Y6ZnIn [I4/mmm] by r2SCAN meta-GGA => worst-axis resistivity scaling figure of merit ρ_0 × λ 183 ×10⁻¹⁶ Ω m²
CaPdGa3 [Cmcm] by r2SCAN meta-GGA => worst-axis resistivity scaling figure of merit ρ_0 × λ 25.0 ×10⁻¹⁶ Ω m²
Ca5MgZn2 [I4/mcm, tetragonal] by r2SCAN meta-GGA => worst-axis resistivity scaling figure of merit ρ_0 × λ 18.2 ×10⁻¹⁶ Ω m²
W2Mo [C2/m, monoclinic] by r2SCAN meta-GGA => worst-axis resistivity scaling figure of merit ρ_0 × λ 8.99 ×10⁻¹⁶ Ω m²
Ta6VFe5 [Cmmm, orthorhombic] by r2SCAN meta-GGA => worst-axis resistivity scaling figure of merit ρ_0 × λ 13.8 ×10⁻¹⁶ Ω m², current spin polarisation P 12 %
V5Ga2C3 [R-3m, rhombohedral] by r2SCAN meta-GGA => worst-axis resistivity scaling figure of merit ρ_0 × λ 66.6 ×10⁻¹⁶ Ω m²
Y3Au2Ga9 [Immm, orthorhombic] by r2SCAN meta-GGA => worst-axis resistivity scaling figure of merit ρ_0 × λ 29.0 ×10⁻¹⁶ Ω m²
AgGaSn3 [C2/m, monoclinic] by r2SCAN meta-GGA => worst-axis resistivity scaling figure of merit ρ_0 × λ 23.2 ×10⁻¹⁶ Ω m²